DFT results

formula & symmetry & theory & remark & result \\
\hline
Nd$_6$Ti$_8$O$_{25}$ & P-1 & r2SCAN & - & cell volume 983.6 Å³; number of formula units Z 2; volume per atom 12.61 Å³ \\
Cu2BeGeSe4 & Pmn21 & r2SCAN+rVV10 & - & cell volume 320.3 Å³; number of formula units Z 2 \\
Ba$_2$AgInTe$_5$ & Cmc2$_1$ & r2SCAN+rVV10 & - & cell volume (Z = 4) 1337 Å³; volume per atom 37.13 Å³ \\
YLuO$_3$ & R3c & r2SCAN+D3(BJ) & - & cell volume (hexagonal axes) 417.5 Å³; number of atoms in the cell 30; volume per atom 13.92 Å³ \\
copper(I) perrhenate (CuReO$_4$) & I4$_1$cd & r2SCAN+D3(BJ) & - & cell volume (Z = 16) 1401 Å³ \\
In$_2$PbGeTe$_2$ & Cm & vdW-DF3-opt2 & - & cell volume (12 atoms) 418.6 Å³ \\
BaSrS2O8 & P-3m1 & r2SCAN & - & cell volume (12 atoms) 202.8 Å³ \\
rhombohedral InGaAl2O6 & R3 & SevenNet-0 (machine-learned potential) & - & cell volume (hexagonal axes) 303.2 Å³; number of formula units Z 3 \\
cobalt monogermanide (CoGe) & P6/mmm & PBEsol & - & cell volume 80.10 Å³; number of formula units Z 3 \\
TiIrAl$_2$ & I-4m2 & PET-OMAD-S (machine-learned potential) & doubtful: it relaxed to a cell whose proportions differ from the given one's by over 8% & cell volume (8 atoms) 116.4 Å³ \\
Ir$_5$CoAl$_4$ & P4/mmm & PET-OMat-S (machine-learned potential) & - & cell volume 136.0 Å³; number of atoms in the cell 10; volume per atom 13.60 Å³ \\
Sc$_2$Se$_2$Te & Immm & vdW-DF-C09 & - & cell volume 260.4 Å³; number of formula units Z 2 \\
K$_3$AlSb$_2$ & Ibam & r2SCAN+rVV10 & - & cell volume (Z = 4) 885.6 Å³ \\
LaPt$_3$Al$_2$ & P6/mmm & r2SCAN & - & cell volume (Z = 1) 108.9 Å³; volume per atom 18.15 Å³ \\
Hf2Ir3CuSi4 & P-4m2 & HSE06 & - & cell volume 152.9 Å³; number of atoms in the cell 10; volume per atom 15.29 Å³ \\
AlSbTe$_3$ & R3m & HSE06+D3 & - & cell volume (hexagonal axes) 463.8 Å³; number of formula units Z 3; volume per atom 30.92 Å³ \\
CoPdZn2N & P4/mmm & LDA & - & cell volume (5 atoms) 58.01 Å³; volume per atom 11.60 Å³ \\
costibite cobalt sulfoantimonide & - & PBEsol & - & cell volume (6 atoms) 98.71 Å³; volume per atom 16.45 Å³ \\
ordered Hg$_{0.2}$Zn$_{0.8}$Se$_{0.8}$Te$_{0.2}$ & Imm2 & PBE & - & cell volume 521.9 Å³; number of atoms in the cell 20; volume per atom 26.10 Å³ \\
ordered MoS$_{0.5}$Te$_{0.75}$Se$_{0.75}$ & Pm & rVV10 & - & cell volume (12 atoms) 269.5 Å³; volume per atom 22.46 Å³ \\
Sr9Ni2Pd19 & P-3m1 & r2SCAN & - & cell volume (Z = 1) 588.6 Å³ \\
aragonite calcium carbonate & - & r2SCAN & - & cell volume 224.0 Å³; number of atoms in the cell 20; volume per atom 11.20 Å³ \\
Na$_2$ZnSiS$_4$ & Pc & PBEsol & - & cell volume 351.7 Å³; number of atoms in the cell 16; volume per atom 21.98 Å³ \\
epsilon-Ag2V4O11 & C2/m & r2SCAN & - & cell volume (Z = 2) 406.6 Å³ \\
K$_2$NaP & P6$_3$/mmc & PBEsol & - & cell volume 236.5 Å³; number of formula units Z 2 \\
HfWN & P31m & MACE-MPA-0 (machine-learned potential) & - & cell volume 123.1 Å³; number of formula units Z 3 \\
RbYSeTe & R3m & SevenNet-0 (machine-learned potential) & - & cell volume (hexagonal axes, Z = 3) 414.4 Å³ \\
chalcopyrite CGSe & - & r2SCAN & - & cell volume (16 atoms) 349.0 Å³; volume per atom 21.81 Å³ \\
half-Heusler ZrIrAs & F-43m & PET-OMat-S (machine-learned potential) & - & cell volume 234.1 Å³; number of formula units Z 4; volume per atom 19.51 Å³ \\
Mg$_3$Mn$_3$Se$_2$Te$_4$ & P3m1 & MACE-MPA-0 (machine-learned potential) & - & cell volume 374.9 Å³; number of atoms in the cell 12; volume per atom 31.24 Å³ \\
Ni$_3$RhSi$_8$ & Pm-3m & PET-OMAD-S (machine-learned potential) & - & cell volume 161.8 Å³; number of atoms in the cell 12 \\
Ti$_8$Mo$_2$NiPt & I4/mmm & PBEsol & - & cell volume (24 atoms) 366.4 Å³ \\